{"formula": "tetragonal KRuO4", "sg": "#88", "xc": "PBE", "volume of the unit cell (24 atoms) [Å³]": 430.5}